Simulation summary

In3Al4P4As3 (R3m, rhombohedral), on the lattice of In3Al4P4Sb3 / GGA-PBEsol / lowest optical-branch frequency at the BZ center (negative for an imaginary mode) 30.90 cm-1
HfAgZn2 (Fm-3m, cubic) / PET-OMat-S (machine-learned potential) / lowest optical-branch frequency at the BZ center (negative for an imaginary mode) 106.4 cm-1
AuAgCu (I4mm, tetragonal) / PET-OMAD-S (machine-learned potential) / lowest optical-branch frequency at the BZ center (negative for an imaginary mode) 87.29 cm-1
LiYC (F-43m) / PET-OMAD-S+D3(BJ) (machine-learned potential) / lowest optical-branch frequency at the BZ center (negative for an imaginary mode) 408.3 cm-1
Ca2Mg2AsTe2Cl (Imm2, orthorhombic) / r²SCAN / lowest optical-branch frequency at the BZ center (negative for an imaginary mode) -115.2 cm-1 / mean high-frequency relative permittivity 6.209 / directionally averaged long-wavelength refractive index 2.492
Ti2VAlN2 (Imm2, orthorhombic) / PET-OMat-S (machine-learned potential) / lowest optical-branch frequency at the BZ center (negative for an imaginary mode) 186.6 cm-1
RuPt4 (I4/m, tetragonal) / SevenNet-l3i5 (machine-learned potential) / lowest optical-branch frequency at the BZ center (negative for an imaginary mode) 77.54 cm-1